Calculated properties

Gd2 O4 Sr1 (space group #62) was studied in HSE06, where its unit-cell volume (Z = 4) equals 425.3 Å³ and its volume per atom equals 15.19 Å³. Al1 Rh1 Ti2 (space group #123) was studied in PBEsol, where its unit-cell volume equals 59.22 Å³ and its number of atoms in the cell equals 4.